DFT results

| formula | symmetry | case | theory | inelastic lifetime τ of 2 eV electrons from PBEsol-based G0W0 [fs] | electron λ_inel (2 eV, G₀W₀ on PBEsol) [nm] | G0W0/PBEsol hot-hole lifetime at 2 eV [fs] | inelastic mean free path λ_h for holes at 2 eV from one-shot GW with a PBEsol starting point [nm] | electron λ_inel (5 eV, G₀W₀ on PBEsol) [nm] |
|---|---|---|---|---|---|---|---|---|
| In3Se2 | R-3m, no. 166 | start: PBEsol | G₀W₀@PBEsol | 6.6 | 3.1 | 5.1 | 2.4 | 1.2 |